Calculated properties

TbAu3Al7 in R-3c
functional: DFT (r2SCAN)
bulk modulus: 114 GPa

beta-GeSe2 in P21/c
functional: r2SCAN+rVV10
bulk modulus: 14 GPa